## NbCuSi [P4/nmm]
r²SCAN results
permittivity at 633 nm (ε1): 5.2
permittivity at 633 nm (ε2): 22

## Mg2NiPd [P4/mmm]
r²SCAN results
permittivity at 633 nm (ε1): -6.8
permittivity at 633 nm (ε2): 11

## Ca$_2$Au$_5$Ga$_2$ [P4/mmm, No. 123]
r²SCAN results
permittivity at 633 nm (ε1): -15
permittivity at 633 nm (ε2): 15

## SrBi2F11 [Ibam]
r²SCAN results
permittivity at 633 nm (ε1): 2.0
permittivity at 633 nm (ε2): 0.04

## CaCu2Zn2 [I4/mmm]
r²SCAN results
permittivity at 633 nm (ε1): -21
permittivity at 633 nm (ε2): 8.9

## Hf$_5$NbRu$_4$ [P4/mmm, No. 123]
r²SCAN results
permittivity at 633 nm (ε1): 2.4
permittivity at 633 nm (ε2): 25

## Ca$_2$Ir$_2$Zn$_3$Sn [Cm, No. 8]
r²SCAN results
permittivity at 633 nm (ε1): -9.4
permittivity at 633 nm (ε2): 17

## ScNiAs$_2$ [P4/nmm, No. 129]
r²SCAN results
permittivity at 633 nm (ε1): -5.9
permittivity at 633 nm (ε2): 17

## CaPd$_2$Sb [R$\bar{3}$m, No. 166]
r²SCAN results
permittivity at 633 nm (ε1): -5.9
permittivity at 633 nm (ε2): 8.9

## Mg$_3$Ir$_2$Cu [Cmmm, No. 65]
r²SCAN results
permittivity at 633 nm (ε1): -8.0
permittivity at 633 nm (ε2): 18

## LaMgPd5P2 [P4/mmm]
r²SCAN results
permittivity at 633 nm (ε1): -8.5
permittivity at 633 nm (ε2): 19

## TiPdZn$_6$ [P4/mmm, No. 123]
r²SCAN results
permittivity at 633 nm (ε1): 2.8
permittivity at 633 nm (ε2): 23

## BaPt$_2$GeBi [P2$_1$/m, No. 11]
r²SCAN results
permittivity at 633 nm (ε1): 0.86
permittivity at 633 nm (ε2): 16

## RhAg$_2$Zn$_5$ [I4/mmm, No. 139]
r²SCAN results
permittivity at 633 nm (ε1): -9.7
permittivity at 633 nm (ε2): 15

## Sc$_5$CSe$_5$ [C2/m, No. 12]
r²SCAN results
permittivity at 633 nm (ε1): 11
permittivity at 633 nm (ε2): 3.6

## Pd$_3$Ag$_2$Zn [Cmmm, No. 65]
r²SCAN results
permittivity at 633 nm (ε1): -7.1
permittivity at 633 nm (ε2): 18

## TaRhPt$_2$ [Amm2, No. 38]
r²SCAN results
permittivity at 633 nm (ε1): 20
permittivity at 633 nm (ε2): 32

## FeCoAl$_2$ [P4/mmm, No. 123]
r²SCAN results
permittivity at 633 nm (ε1): 0.92
permittivity at 633 nm (ε2): 21

## V$_5$W$_4$Fe [P4/mmm, No. 123]
r²SCAN results
permittivity at 633 nm (ε1): -2.2
permittivity at 633 nm (ε2): 26

## ZrV$_4$B$_2$ [Cmmm, No. 65]
r²SCAN results
permittivity at 633 nm (ε1): 3.0
permittivity at 633 nm (ε2): 21

## Ti$_4$NbPt$_5$ [P4/mmm, No. 123]
r²SCAN results
permittivity at 633 nm (ε1): -7.4
permittivity at 633 nm (ε2): 26

## Sr$_2$Cu$_3$ZnGe$_4$ [P$\bar{4}$m2, No. 115]
r²SCAN results
permittivity at 633 nm (ε1): -4.7
permittivity at 633 nm (ε2): 6.9

## YMg7 [I4/mmm]
r²SCAN results
permittivity at 633 nm (ε1): -19
permittivity at 633 nm (ε2): 20

## ScAl$_3$ [P6$_3$/mmc, No. 194]
r²SCAN results
permittivity at 633 nm (ε1): -1.6
permittivity at 633 nm (ε2): 30